CrWPt10 (I4/mmm)
functional: DFT-PBEsol
K_0: 286 GPa

rhombohedral In(OH)₃ (R-3)
functional: r2SCAN shifted to the HSE06 gap
long-wavelength refractive index: 1.69
ε_inf: 2.84
optical constant n at 589 nm: 1.71
static electronic birefringence: 0.001
birefringence value (Δn) at λ = 589 nm: 0.001
constringence: 50
measured: In(OH)3 (dzhalindite, Im-3): refractive index 1.725

Na2MgF4 (Pbam)
functional: r2SCAN shifted to the HSE06 gap
direct absorption onset at α = 1 μm⁻¹: 8.93 eV
calculated onset–gap separation (E_onset − E_gap): 0.09 eV
direct absorption onset at α = 10 μm⁻¹: 9.35 eV
linear absorption coefficient (direct transitions, 589 nm): 0.00 per μm
ideal solar cell efficiency for a 0.5 μm thick absorber with direct absorption only: 0.0 %

hexagonal Sc₅Ge₃ (P6₃/mcm)
functional: r2SCANh
V/N: 20.1 Å3/atom